DFT results

With r2SCAN meta-GGA, we obtain for SnAuCa (Imm2) an rms electron speed at E_F of 0.55 ×10⁶ m/s, an electron–phonon coupling-weighted log-average phonon energy ħω_log of 9.9 meV, a coupling-weighted RMS phonon energy of 13 meV, a λ⟨ω²⟩ of 69 meV², a phonon energy at 50% of the integrated e-ph coupling strength λ of 10 meV and a phonon cutoff energy of 26 meV.